Calculated properties

Task: estimate the SG4 result for WGa₈ (space group I4/mmm).
Answer: unit cell volume (Z = 2) 291.7 Å³

Q: What does r2SCAN+SOC give for ScCu2In3 (space group P6/mmm)?
A: The unit cell volume (Z = 1) is 118.5 Å³ and the volume per atom is 19.75 Å³.

Task: estimate the r2SCAN result for NiPbTeO₆ (space group P312).
Answer: unit cell volume (Z = 1) 119.1 Å³

Task: estimate the PBEsol result for Ni₄In₆BiSb (space group Amm2).
Answer: unit cell volume 444.0 Å³ and number of formula units Z 2